Computed values

At the PBEsol level, Zr3TiO8 in Pm, #6 shows a unit cell volume (12 atoms) of 161.6 Å³.

At the PBE+D3(BJ) level, GeS2 in P42/nmc shows a unit cell volume of 131.1 Å³ and a number of atoms in the cell of 6.

According to PBE, Co2Ni4P3 in Amm2 has a unit cell volume of 196.4 Å³ and a number of formula units Z of 2.

According to PET-OMat-S (machine-learned potential), CoFe in Cmmm has a unit cell volume of 45.57 Å³ and a number of formula units Z of 2.

According to r2SCAN, ZrTiN2 in P-6m2 has a unit cell volume of 43.27 Å³ and a number of formula units Z of 1.

According to PBE, Ga3N2P in Imm2, #44 has a unit cell volume of 172.6 Å³ and a number of atoms in the cell of 12.

At the r2SCAN level, Ca2IrAlO6 in C2/m, #12 shows a unit cell volume (Z = 2) of 217.3 Å³.

At the r2SCAN level, In2Ga2NAs3 in R3m, #160 shows a unit cell volume (hexagonal axes) of 542.7 Å³ and a number of atoms in the cell of 24.

At the vdW-DF-cx level, inverse perovskite Ba3PbO in Pm-3m shows a unit cell volume (5 atoms) of 160.9 Å³.

According to LDA, Cd2Hg2ZnSe5 in Imm2 has a unit cell volume (20 atoms) of 533.8 Å³.

At the r2SCAN level, SrIrGa4 in Cmcm, #63 shows a unit cell volume (Z = 4) of 467.8 Å³.

According to r2SCAN, Pd8Sn2Ge in Immm, #71 has a unit cell volume (Z = 2) of 356.8 Å³ and a volume per atom of 16.22 Å³.

At the r2SCAN level, TiTaSi in Fmmm, #69 shows a unit cell volume of 377.5 Å³ and a number of atoms in the cell of 24.

According to PBEsol, Ga2AlBN4 in Pm, #6 has a unit cell volume (Z = 1) of 77.36 Å³.

According to r2SCAN, Li6Ir7Al16 in Fm-3m, #225 has a unit cell volume of 1793 Å³, a number of atoms in the cell of 116 and a volume per atom of 15.46 Å³.

According to r2SCAN, beryllium arsenide in I41/acd, #142 has a unit cell volume (Z = 32) of 2374 Å³.